Computed values

With a dielectric-dependent hybrid + SOC, we obtain for β-Ga2O3/β-In0.5Ga1.5O3, strained to β-In0.25Ga1.75O3 (−201) a band offset CBM(β-In0.5Ga1.5O3) − CBM(β-Ga2O3) of -0.0403 eV, a calculated band gap Eg of β-Ga2O3 of 4.80 eV and a calculated band gap Eg of β-In0.5Ga1.5O3 of 4.54 eV. With r²SCAN + SOC, we obtain for electrons in C2H4AgN5O5 (space group Cc) (remark: The electrons are so heavy that they may hop rather than move in bands, which the calculation assumes) a peak thermoelectric power factor per relaxation time at room temperature of 4.9 ×10¹⁰ W/(m K² s), a peak thermoelectric power factor per relaxation time at 600 K of 5.9 ×10¹⁰ W/(m K² s) and a peak thermoelectric power factor per relaxation time at 900 K of 5.8 ×10¹⁰ W/(m K² s). Calculations on interstitial selenium (Se_i) in Ca3S2Se (space group P-3m1) with r²SCAN with HSE06 band edges yield a no. of unpaired electrons for defect charge +2 of 0.00, a no. of unpaired electrons for defect charge +1 of 1 and a no. of unpaired electrons for defect charge 0 of 0.00. With r²SCAN, we obtain for lanthanum tungsten oxide (La2W2O9) (space group P-1) (at 600 K) a lattice thermal conductivity κL of 1.3 W m-1 K-1, a κ_lat without phonon-isotope scattering of 1.3 W m-1 K-1, a κ_lat (grain size 100 nm) of 1.2 W m-1 K-1, a lattice thermal diffusivity (D_lat) of 0.45 mm²/s, an isochoric heat capacity Cv of 2.82 MJ/(m³ K) and a heat-capacity-weighted anharmonic phonon linewidth as a percentage of frequency of 6.5.